DFT results

Calculations on InSb with SG4 yield a unit-cell volume (8 atoms) of 276.5 Å³.
Calculations on I4BrF3 (space group #44) with HSE06+D3(BJ) yield a unit-cell volume (Z = 2) of 483.8 Å³.
With r2SCAN meta-GGA, we obtain for GaAl (space group #164) a unit-cell volume of 67.60 Å³ and a number of formula units Z of 2.
With MACE-MPA-0 (machine-learned potential), we obtain for chalcopyrite AgAlSe2 (space group #122) a unit-cell volume (16 atoms) of 406.3 Å³ and a volume per atom of 25.40 Å³.